Simulation summary

Calculations on tetragonal Co3MnO4 [I-42m] with r²SCAN+U yield a total magnetic moment of 4.0 μB per formula unit. Calculations on monoclinic LiCuAl2Se4 [Pc] with r²SCAN+rVV10 yield a total magnetic moment of 0.00 μB per formula unit. Calculations on hexagonal MgPdSn [P-62m] with r²SCAN yield a total magnetic moment of 0.00 μB per formula unit. Calculations on tetragonal RuIr2Zn [I-4m2] with r²SCAN yield a total magnetic moment of 0.00 μB per formula unit. With r²SCAN, we obtain for trigonal manganese silicon telluride [P-31c] (remark: not the ground state) a total magnetic moment of 14.59 μB per formula unit. Calculations on monoclinic BaV3Au [C2/m] with r²SCAN (remark: the magnetic order is undecided) yield a total magnetic moment of 0.00 μB per formula unit. With r²SCAN, we obtain for hexagonal La2Hg3Zn [P6/mmm] a total magnetic moment of 0.30 μB per formula unit. With r²SCAN, we obtain for tetragonal Ni6Pt10B [I4/mmm] a total magnetic moment of 8.79 μB per formula unit. Calculations on hexagonal YRhSn [P-62m] with r²SCAN yield a total magnetic moment of 0.00 μB per formula unit. With r²SCAN, we obtain for tetragonal K2SrWO5 [P4mm] a total magnetic moment of 0.00 μB per formula unit. With r²SCAN+U, we obtain for NiSn(BO3)2 [R-3] (remark: the magnetic order is undecided) a total magnetic moment of 2.0 μB per formula unit. Calculations on rhombohedral GaMoF6 [R-3] with r²SCAN+U (remark: the magnetic order is undecided) yield a total magnetic moment of 3.00 μB per formula unit.